Within PBEsol+DMFT, Ta5V [Cmmm] (+0.75% biaxial strain in the (010) plane) is found to have a Sommerfeld coefficient γ of 23.886 mJ/(mol K²).
a (101̄0)-oriented Sn₂AuCo₃ surface [#164] (film 3.7 angstroms in thickness) was studied in PBEsol+DMFT, where its Sommerfeld coefficient γ equals 250.92 mJ/(mol K²).
Within PBEsol+DMFT, PtTiSr [#129] (at the lattice parameters of SrHfPt) is found to have a Sommerfeld coefficient γ of 8.211 mJ/(mol K²).
SnRuLa [#129] was studied in PBEsol+DMFT, where its Sommerfeld coefficient γ equals 6.918 mJ/(mol K²).
ZnCo₂Lu₃ [#123] was studied in PBEsol+DMFT, where its Sommerfeld coefficient γ equals 15.012 mJ/(mol K²).
Within PBEsol+DMFT, MoTiW₂S₈ [#156] is found to have a Sommerfeld coefficient γ of 2.69 mJ/(mol K²).
Ta4RuCo7 [P2/m] was studied in PBEsol+DMFT, where its Sommerfeld coefficient γ equals 60.01 mJ/(mol K²).
Within PBEsol+DMFT, GaRhRuZr [#216] (applied [110]–[001] shear of +3.38%) is found to have a Sommerfeld coefficient γ of 0.888 mJ/(mol K²).
AlRu₂Si [#225] was studied in PBEsol+DMFT, where its Sommerfeld coefficient γ equals 4.064 mJ/(mol K²).
Within PBEsol+DMFT, TaTi₃O [#221] is found to have a Sommerfeld coefficient γ of 7.125 mJ/(mol K²).
FePrSi [#129] was studied in PBEsol+DMFT, where its Sommerfeld coefficient γ equals 9.021 mJ/(mol K²).
Co₃FeTi₄ [#139] (I4/mmm chemical order, 42% hetero-pairs) was studied in PBEsol+DMFT, where its Sommerfeld coefficient γ equals 35.752 mJ/(mol K²).